CaYAuSe3 (space group P2_1/m)
functional: r²SCAN
elastic stiffness constant C46: 2.3 GPa

Sc4NiRh2Au (space group R-3m)
functional: r²SCAN
Fermi-level DOS projected onto Sc 3d orbitals (per eV per Sc atom): 0.49
Fermi-level DOS projected onto Ni 3d orbitals (per eV per Ni atom): 0.52
Fermi-level DOS projected onto Rh 4d orbitals (per eV per Rh atom): 0.39
Fermi-level DOS projected onto Au 5d orbitals (per eV per Au atom): 0.12

Cd4S2SeTe (space group R3m)
functional: PET-OMat-S (machine-learned potential)
lowest optical phonon frequency at Γ (imaginary shown as negative): 25.85 cm⁻¹

SrGa2Te2Se2 (space group Cccm)
functional: HSE06
calculated bandgap: 1.80 eV

Pu4As3P (space group Pm-3m)
functional: rev-vdW-DF2
magnetic moment: 2.49 μB/atom

Mg8Ag2In (space group C2/m)
functional: r²SCAN
⟨V_Bader⟩(Mg): 10.6 Å³
⟨V_Bader⟩(Ag): 51.3 Å³
⟨V_Bader⟩(In): 53.7 Å³

ZrAgAl (space group P-62m)
functional: OFR2
DOS within ~0.2 eV of E_F: 0.390 states/eV per atom

Bi2Fe2Ga2O9 (space group Pbam), (010) surface, Bi-terminated, with 2 O and Ga beneath, from the bulk band edges
functional: HSE06
valence band maximum below the vacuum level: 6.35 eV

SrZnF4 (space group P2_1/c)
functional: r²SCAN
B_0: 81 GPa

Na2CeSnCl8 (space group P2/m)
functional: r²SCAN+rVV10
plasma frequency ω_p: 0.86 eV
RMS Fermi velocity: 0.98 ×10⁵ m/s
electrical resistivity times electron MFP: 128 ×10⁻¹⁶ Ω m²
plasma frequency along the direction where it is lowest: 0.11 eV
ħω_p (max): 1.24 eV
electrical resistivity times electron mean free path (ρ·λ) for transport along the best axis: 66.1 ×10⁻¹⁶ Ω m²

Fe2InO4 (space group C2/m)
functional: HSE06
valence-band hole effective mass: 8.5 m0
hole effective mass along the lightest direction: 3.8 m0
DOS effective mass m*_DOS (holes): 8.9 m0
valence-band effective DOS at 300 K: 6.7e+20 per cm³

Sc3SiTe2 (space group C2/m)
functional: r²SCAN+rVV10
mass density: 4.89 g/cc
formation energy with respect to competing phases: 2 meV per atom
cohesive energy (E_coh): 4.96 eV per atom
density of states at the Fermi energy: 0.42 per eV per atom

Cs2ZnTiS4 (space group Fddd)
functional: HSEsol
atomic volume: 30.4 Å^3/atom

La3ScMg2 (space group P4/mmm)
functional: r²SCAN
wavelength at the reflectance minimum: 510 nm
reflectance at the local minimum of the reflection spectrum: 54 %

Gd2P3N7 (space group P-42_1m)
functional: r²SCAN
magnetic moment: 0.00 μB/atom

CaZrPt2As2 (space group P6_3/mmc)
functional: r²SCAN
average interband ε₂ between 800 and 2500 nm: 19

YWN2 (space group Pnma), (012) surface
functional: r²SCAN
specific surface energy: 1.80 J/m^2

CaTiN2O8 (space group C2/m)
functional: r²SCAN
remark: doubtful
hole conductivity effective mass (directional harmonic mean): 2.038 m0

V2Cr2Al5 (space group Immm), under biaxial strain of +2% in the (001) plane, other dimensions fixed
functional: LDA
remark: doubtful
magnetic moment: 0.23 μB/atom

Er2CoSi2 (space group C2/m)
functional: r²SCAN
total moment (4f moments not included): 0.38 μB per formula unit
magnetization excluding 4f moments: 0.049 T
percentage spin polarisation at E_F without 4f moments: 41

triclinic silver dimolybdate, p-type carriers
functional: r²SCAN+SOC
thermopower S with 1e+18 carriers/cm³ at 900 K: 809 μV/K
thermopower S with 1e+19 carriers/cm³ at 900 K: 611 μV/K
thermopower S with 1e+20 carriers/cm³ at 900 K: 413 μV/K
thermopower S with 1e+21 carriers/cm³ at 900 K: 220 μV/K

ZrTaNb2Co2 (space group Fmm2)
functional: r²SCAN
B_0: 190 GPa

TiAs2-type hafnium diantimonide
functional: r²SCAN
Fermi-level DOS projected onto Hf 5d orbitals (per eV per Hf atom): 0.21
Fermi-level DOS projected onto Sb 5s orbitals (per eV per Sb atom): 0.011
Fermi-level DOS projected onto Sb 5p orbitals (per eV per Sb atom): 0.12

NaCuS2 (space group Pnnm)
functional: r²SCAN
non-SOC r2SCAN band gap: 1.01 eV